Calculated properties

## Ba<sub>4</sub>AsPO [Cmcm], CB electrons
HSE06 with spin–orbit coupling results
Seebeck coefficient α for a doping density of 1e+18/cm³ at 300 K: -350 μV K⁻¹
Seebeck coefficient α for a doping density of 1e+19/cm³ at 300 K: -166 μV K⁻¹
Seebeck coefficient α for a doping density of 1e+20/cm³ at 300 K: -50 μV K⁻¹

## gold(111) coating on boron oxide (01−11)
r2SCAN+rVV10 results
remark: this method failed a lab check: a work of adhesion's change between two substrates
work of separation (WoS): 0.340 J/m²
work of adhesion (lesser of the work of separation and twice the metal surface energy): 0.343 J/m²
equilibrium contact angle: 136 deg

## MnRuRhGe [F-43m]
HSE06 results
formation energy: -0.59 eV per atom

## Zn<sub>2</sub>MnF<sub>6</sub> [R3]
r2SCAN+U results
average Zn Bader charge: 1.52 e
average Mn Bader charge: 1.66 e
average F Bader charge: -0.78 e

## Pd<sub>3</sub>PtAu<sub>2</sub> [P4/mmm]
r²SCAN results
N_4d(E<sub>F</sub>) of Pd in states/(eV·Pd atom): 0.79
N_5d(E<sub>F</sub>) of Pt in states/(eV·Pt atom): 1.27
N_5d(E<sub>F</sub>) of Au in states/(eV·Au atom): 0.14

## SnSi<sub>3</sub>CGe<sub>3</sub> [Pmm2], neutral Ge<sub>Sn</sub>, 32-atom supercell, referenced to the pure elements
PBEsol results
defect formation energy: -0.34 eV

## HgCo(CO<sub>3</sub>)<sub>2</sub> [R-3]
r2SCAN+U results
average Hg Bader charge: 1.23 e
average Co Bader charge: 1.51 e
average C Bader charge: 2.37 e
average O Bader charge: -1.25 e

## InAlSe<sub>2</sub> [C2/c]
PBEsol results
shear modulus (VRH average): 13.33 GPa
E<sub>VRH</sub>: 33.32 GPa
VRH Poisson's ratio: 0.250
polycrystalline P-wave velocity: 2.843 km s⁻¹
polycrystalline shear wave velocity: 1.641 km s⁻¹
Debye temperature from elastic wave velocities: 185.2 K

## Sr<sub>2</sub>PtAu<sub>3</sub>Ga<sub>4</sub> [P-4m2]
r²SCAN results
DOS(E<sub>F</sub>): 0.45 per eV per atom

## CaCu9Ge4 [I4/mcm]
r²SCAN results
ρλ product along the least favorable axis: 30.5 ×10⁻¹⁶ Ω m²

## CuInSn [F-43m]
PBEsol with spin–orbit coupling results
temperature coefficient of resistance (TCR) at 300 K: 0.35 % per K
77 K resistivity: 1.5 micro-ohm cm
resistivity of a 8 nm nanowire along the most favorable of the three axes at 300 K: 16 micro-ohm cm
electronic mean free path λ at T = 300 K weighted by contribution to the current: 14 nm
Drude lifetime τ<sub>D</sub> at T = 300 K: 11 fs
κ<sub>e</sub> (Wiedemann–Franz, 300 K): 95 W/mK

## RuN<sub>2</sub> [Pnnm], Ni<sub>Ru</sub>, 1 out of 8
HSE06 results
D(E) averaged from about 0.4 eV below to about 0.4 eV above E<sub>F</sub>: 0.187 states/eV per atom

## YVO<sub>4</sub>(100) surface [P4/nbm]
r²SCAN results
E<sub>surf</sub>: 0.60 J/m²

## LiBaB<sub>9</sub>O<sub>15</sub> [R-3c], at the r2SCAN geometry
G₀W₀@HSE06 results
computed energy gap: 9.46 eV

## BiRhSe<sub>2</sub> [R-3m]
a learned potential, on a structure that the potential relaxed and DFT didn't results
equilibrium volume V<sub>0</sub> from ML force field relaxation only (no DFT relaxation): 24.08 A^3/atom
MLIP formation energy (MLIP-relaxed structure, no DFT relaxation): -0.367 eV per atom
ΔE<sub>MLIP</sub> vs. competing phases (MLIP-relaxed, not DFT-relaxed): 83 meV per atom

## ZrAsS [Immm]
r²SCAN results
modulus of the arsenic nuclear quadrupole coupling e²Qq/h: 147 MHz
highest As NQR frequency: 75.6 MHz
electric field gradient (EFG) V<sub>zz</sub> at sulfur nuclei: -1.56 ×10²¹ V/m²
asymmetry parameter of the electric field gradient at S: 0.05
modulus of the sulfur nuclear quadrupole coupling e²Qq/h: 2.62 MHz
highest S NQR frequency: 1.31 MHz